According to r2SCAN meta-GGA, PdIrSbO6 [P-31c] has an electron spin polarisation at εF of 100 %. According to r2SCAN meta-GGA, Mn3Ni2Be20Al5 [R3m] has a magnetization M of 0.00 μ_B/atom. At the r2SCAN meta-GGA level, Mg2TaNb2O8 [P-1] shows an average QTAIM atomic volume of Mg of 4.7 Å^3, an average QTAIM atomic volume of Ta of 9.7 Å^3, an average QTAIM atomic volume of Nb of 10.8 Å^3 and an average QTAIM atomic volume of O of 13.2 Å^3. According to r2SCAN+rVV10, TeSe [C2/m] has a mean atomic volume of 27.1 Å³ per atom.